DFT results

CuCl (Fm-3m) by PBEsol => unit cell volume 124.9 Å³, number of atoms in the cell 8, volume per atom 15.62 Å³